| crystal | symmetry | method | remark | result |
|---|---|---|---|---|
| Sr4YSe5 | I4/m, no. 87 | r²SCAN+rVV10 | - | elastic constant C16 15.9 GPa |
| TaW4Mo3 | Pmmm, no. 47 | r²SCAN | - | elastic constant C11 508 GPa; elastic constant C12 179 GPa; elastic constant C13 178 GPa; elastic constant C22 467 GPa; elastic constant C23 220 GPa; elastic constant C33 462 GPa |
| Y4ScAg3 | Pmmm, no. 47 | r²SCAN | - | elastic constant C44 11.7 GPa; elastic constant C55 29.0 GPa; elastic constant C66 30.9 GPa |
| Laves phase CsBi2 | - | r²SCAN+rVV10 | - | elastic constant C11 52.3 GPa; elastic constant C12 22.7 GPa; elastic constant C44 10.4 GPa |
| (XeF2)(N2O4) | P-1 | r²SCAN+rVV10 | - | elastic constant C24 -2.1 GPa; elastic constant C25 0.2 GPa; elastic constant C26 2.2 GPa; elastic constant C34 0.1 GPa; elastic constant C35 -2.4 GPa; elastic constant C36 0.4 GPa |
| CsRb5Br6 | C2/m, no. 12 | r²SCAN+rVV10 | - | elastic constant C44 13.0 GPa; elastic constant C55 13.0 GPa; elastic constant C66 8.2 GPa; elastic constant C15 -6.9 GPa; elastic constant C25 6.9 GPa; elastic constant C35 0.0 GPa |
| Sc5HfN4 | C2/m, no. 12 | r²SCAN | - | elastic constant C46 0.9 GPa |
| CaMgSi2P4 | I-4, no. 82 | r²SCAN | elastically unstable | elastic constant C11 151 GPa; elastic constant C12 53.8 GPa; elastic constant C13 52.1 GPa; elastic constant C33 47.3 GPa; elastic constant C44 38.8 GPa; elastic constant C66 -2.9 GPa |
| MgMnV(PO4)2F2 | P-1, no. 2 | r²SCAN+U | - | elastic constant C24 15.6 GPa; elastic constant C25 29.4 GPa; elastic constant C26 12.5 GPa; elastic constant C34 6.7 GPa; elastic constant C35 2.8 GPa; elastic constant C36 3.1 GPa |
| Nb4CTe5 | C2/m, no. 12 | r²SCAN | - | elastic constant C11 62.4 GPa; elastic constant C12 6.2 GPa; elastic constant C13 25.6 GPa; elastic constant C22 126 GPa; elastic constant C23 45.9 GPa; elastic constant C33 124 GPa |
| Ag2V2O7 | C2/m, no. 12 | r²SCAN | - | elastic constant C11 36.6 GPa; elastic constant C12 33.4 GPa; elastic constant C13 43.2 GPa; elastic constant C22 140 GPa; elastic constant C23 82.7 GPa; elastic constant C33 105 GPa |
| Mg2Au3Zn | P4/mmm, no. 123 | r²SCAN | - | elastic constant C11 121 GPa; elastic constant C12 97.6 GPa; elastic constant C13 93.7 GPa; elastic constant C33 121 GPa; elastic constant C44 55.5 GPa; elastic constant C66 57.2 GPa |